DFT results

## TlGaSeTe [#160]
DFT-LDA results
unit cell volume (hexagonal axes, 24 atoms): 700.0 Å³

## CoTiSe [#160]
r²SCAN results
unit-cell volume (hexagonal axes): 135.5 Å³
number of formula units Z: 3

## BaCaNCl [#160]
r²SCAN+rVV10 results
unit cell volume (hexagonal axes, 12 atoms): 270.6 Å³

## SmCu4Ag [#216]
r²SCAN results
conventional cell volume (Z = 4): 363.6 Å³

## Li2ZnSiS4 [#82]
r²SCAN results
volume of the conventional unit cell: 311.1 Å³
number of formula units Z: 2

## Sc3Pd2Al3Ga [#174]
SevenNet-0 (machine-learned potential) results
conventional cell volume (Z = 1): 162.3 Å³

## MgTaAu6 [P4/mmm]
rev-vdW-DF2 results
unit-cell volume: 141.2 Å³
number of formula units Z: 1

## TiAg2Zn [#139]
PET-OMAD-S (machine-learned potential) results
unit cell volume: 125.5 Å³
number of atoms in the cell: 8

## silicon carbide (SiC) [#156]
DFT-LDA results
volume of the unit cell: 62.57 Å³
number of formula units Z: 3
volume per atom: 10.43 Å³

## PbGe5 [#115]
SOGGA results
unit-cell volume: 303.1 Å³
number of formula units Z: 2

## VFe2 [#227]
MACE-MPA-0 (machine-learned potential) results
conventional cell volume (24 atoms): 289.4 Å³
volume per atom: 12.06 Å³

## ordered Cs0.5Rb0.5KS [#99]
r²SCAN results
unit cell volume (6 atoms): 209.5 Å³

## SrZnIn2 [#63]
r²SCAN results
volume of the conventional unit cell (Z = 4): 415.7 Å³

## NaBeP [#129]
r²SCANh results
conventional cell volume (6 atoms): 94.08 Å³
volume per atom: 15.68 Å³

## tricadmium silicate (Cd3SiO5) [#129]
MACE-MPA-0 (machine-learned potential) results
conventional cell volume (Z = 2): 242.4 Å³

## La5Sb3As [#193]
DFT-LDA results
conventional cell volume (18 atoms): 516.6 Å³